Ta2Pd6Pt (C2/m) was studied in r²SCAN, where its colour CIELAB (L*) equals 79, its colour CIELAB (a*) equals 1, its colour CIELAB (b*) equals 1 and its colour CIELAB (C*) equals 1.